triclinic ZnTl3AsSe4 [No. 1] by CHGNet 0.3.0 (machine-learned potential) (remark: doubtful: it relaxed to a cell whose proportions differ from the given one's by over 8%) => average volume per atom 30 A^3/atom
tetragonal La7Co4InGe12 [No. 83] by r2SCAN => Co–Ge nearest-neighbor distance 2.41 Å, La–Ge nearest-neighbor distance 3.07 Å, In–Ge nearest-neighbor distance 3.13 Å